Formula; Symmetry; Functional; Remark; Formation energy per atom [eV per atom]; experiment
K2AgAuTe2; P-6m2; DFT (PBEsol); -; -0.6; -
Mn3FeN; Cmmm; r2SCAN meta-GGA; -; -0.2; -
Pd3In2S2; R-3m; HSE06 hybrid DFT; doubtful: it includes the strain energy of another functional's geometry; -0.6; -
BaO3; Aea2; r2SCANh; -; -1.5; -
VGe2 (vanadium digermanide); Fddd; r2SCAN meta-GGA; -; -0.1; -
LaYIr4; F-43m; r2SCAN meta-GGA; -; -0.8; -
Hf5ZrGa2N2; Amm2; PET-MAD-S 1.6 (machine-learned potential); -; -1.1; -
PdSe; P42/mbc; PBE0; -; -0.5; -
Cu2Cr3TiS8; R-3m; r2SCAN meta-GGA; -; -1.0; -
ScZrSe3; P-6c2; r2SCAN meta-GGA; -; -1.7; -
rock-salt neodymium antimonide; -; r2SCAN+rVV10; -; -1.4; formation enthalpy -58.8 kcal/mol (NaCl type)
CSe2 (carbon diselenide); Pa-3; HSE06 hybrid DFT; doubtful: it includes the strain energy of another functional's geometry; 1.8; -
Tl6Mn3Br14; P1; r2SCAN+U+rVV10; -; -1.0; -
Pb2B2S5; P41212; r2SCAN meta-GGA; -; -0.6; -
cubic boron arsenide; F-43m; HSE06+D3; -; -0.1; -
PrSCl; P21/c; r2SCAN+rVV10; -; -2.6; -
BeInF3; Pnma; r2SCAN meta-GGA; -; -2.8; -
Zn2InN; P63/mmc; DFT-LDA; doubtful: it includes the strain energy of another functional's geometry; 0.1; -
Ba6Pt2NBr3; C2/m; r2SCAN+rVV10; -; -1.4; -
NaLuP2S6; P-1; r2SCAN meta-GGA; -; -1.0; -
PbMnCl6; C2/c; r2SCAN+U+rVV10; -; -1.1; -
Fe3Cu; Fm-3m; revTPSS; -; 0.2; -
Ba2HfTaO6; Fm-3m; r2SCAN meta-GGA; -; -3.4; -
Au2AgIn; I4/mmm; rMS-RPBEl; doubtful: it includes the strain energy of another functional's geometry; -0.1; -